Computed values

CeIr3 (space group R-3m, #166)
functional: DFT-r2SCAN
optical dielectric constant (real part, 633 nm): -9.6
imaginary part of the dielectric function at 633 nm: 34

Zr3Rh2Ag (space group P4/mmm)
functional: DFT-r2SCAN
optical dielectric constant (real part, 633 nm): -9.0
imaginary part of the dielectric function at 633 nm: 9.9

MgVRuIr (space group F-43m, #216)
functional: DFT-r2SCAN
optical dielectric constant (real part, 633 nm): 16
imaginary part of the dielectric function at 633 nm: 53

Ca6In5Al (space group Cmmm)
functional: DFT-r2SCAN
optical dielectric constant (real part, 633 nm): -11
imaginary part of the dielectric function at 633 nm: 13

ZrRhPdAl (space group F-43m, #216)
functional: DFT-r2SCAN
optical dielectric constant (real part, 633 nm): 3.1
imaginary part of the dielectric function at 633 nm: 10

Ca3Ga8Al3 (space group Immm, #71)
functional: DFT-r2SCAN
optical dielectric constant (real part, 633 nm): -3.1
imaginary part of the dielectric function at 633 nm: 33

La2Ni3Ru (space group R-3m)
functional: DFT-r2SCAN
optical dielectric constant (real part, 633 nm): -3.2
imaginary part of the dielectric function at 633 nm: 24

MgNi4Zn8 (space group I4/mmm, #139)
functional: DFT-r2SCAN
optical dielectric constant (real part, 633 nm): -1.9
imaginary part of the dielectric function at 633 nm: 14

CoNiZnAl (space group P4mm, #99)
functional: DFT-r2SCAN
optical dielectric constant (real part, 633 nm): -6.1
imaginary part of the dielectric function at 633 nm: 17

Ba2PdAgSb2 (space group P-6m2, #187)
functional: r2SCAN+rVV10
optical dielectric constant (real part, 633 nm): 6.6
imaginary part of the dielectric function at 633 nm: 9.3

NiPdCu2 (space group P4/mmm, #123)
functional: DFT-r2SCAN
optical dielectric constant (real part, 633 nm): -12
imaginary part of the dielectric function at 633 nm: 19

Sc2Mg2PdPt2Zn (space group P-4m2, #115)
functional: DFT-r2SCAN
optical dielectric constant (real part, 633 nm): -8.9
imaginary part of the dielectric function at 633 nm: 6.9

Pd5PtCu2 (space group Pbam, #55)
functional: DFT-r2SCAN
optical dielectric constant (real part, 633 nm): -15
imaginary part of the dielectric function at 633 nm: 19

Sc3ZnN (space group Pm-3m, #221)
functional: DFT-r2SCAN
optical dielectric constant (real part, 633 nm): 13
imaginary part of the dielectric function at 633 nm: 20

Ca2RhAu (space group P4/mmm)
functional: DFT-r2SCAN
optical dielectric constant (real part, 633 nm): -9.6
imaginary part of the dielectric function at 633 nm: 10

TmCd2 (space group P6/mmm, #191)
functional: DFT-r2SCAN
optical dielectric constant (real part, 633 nm): -8.1
imaginary part of the dielectric function at 633 nm: 12

V3SiC2 (space group P63/mmc, #194)
functional: DFT-r2SCAN
optical dielectric constant (real part, 633 nm): 0.87
imaginary part of the dielectric function at 633 nm: 13

Sc2Pd4In3 (space group P-3m1, #164)
functional: DFT-r2SCAN
optical dielectric constant (real part, 633 nm): -2.0
imaginary part of the dielectric function at 633 nm: 11

Y3Ir2Zn9 (space group Immm, #71)
functional: DFT-r2SCAN
optical dielectric constant (real part, 633 nm): -9.7
imaginary part of the dielectric function at 633 nm: 16

La2Cu4GaGe3 (space group P-4m2)
functional: DFT-r2SCAN
optical dielectric constant (real part, 633 nm): 1.5
imaginary part of the dielectric function at 633 nm: 16

HfZr3Bi4 (space group Pmmn, #59)
functional: r2SCAN+rVV10
optical dielectric constant (real part, 633 nm): 8.8
imaginary part of the dielectric function at 633 nm: 24

Hf3TiN (space group Pm-3m, #221)
functional: DFT-r2SCAN
optical dielectric constant (real part, 633 nm): -2.0
imaginary part of the dielectric function at 633 nm: 14

Sr4Cu3Au (space group Pmm2, #25)
functional: DFT-r2SCAN
optical dielectric constant (real part, 633 nm): -7.0
imaginary part of the dielectric function at 633 nm: 12

DyAgPb (space group P63mc, #186)
functional: DFT-r2SCAN
optical dielectric constant (real part, 633 nm): 8.6
imaginary part of the dielectric function at 633 nm: 31

Sc2MgIn5 (space group Amm2)
functional: DFT-r2SCAN
optical dielectric constant (real part, 633 nm): -10
imaginary part of the dielectric function at 633 nm: 29

Sc2TiAl9 (space group P4/mmm, #123)
functional: DFT-r2SCAN
optical dielectric constant (real part, 633 nm): 8.2
imaginary part of the dielectric function at 633 nm: 28

EuMn2As2 (space group P-3m1, #164)
functional: DFT-r2SCAN
optical dielectric constant (real part, 633 nm): 12
imaginary part of the dielectric function at 633 nm: 8.8

CaRh6Bi4 (space group P-6m2)
functional: DFT-r2SCAN
optical dielectric constant (real part, 633 nm): 3.6
imaginary part of the dielectric function at 633 nm: 22

VGaAl (space group Cmmm, #65)
functional: DFT-r2SCAN
optical dielectric constant (real part, 633 nm): 7.3
imaginary part of the dielectric function at 633 nm: 22

Hf2ZrPdCu2Al3 (space group Amm2, #38)
functional: DFT-r2SCAN
optical dielectric constant (real part, 633 nm): 2.0
imaginary part of the dielectric function at 633 nm: 20

V2MoCr (space group P4/mmm, #123)
functional: DFT-r2SCAN
optical dielectric constant (real part, 633 nm): 7.9
imaginary part of the dielectric function at 633 nm: 33

LaPdAgSn2 (space group P4/nmm, #129)
functional: DFT-r2SCAN
optical dielectric constant (real part, 633 nm): -1.4
imaginary part of the dielectric function at 633 nm: 16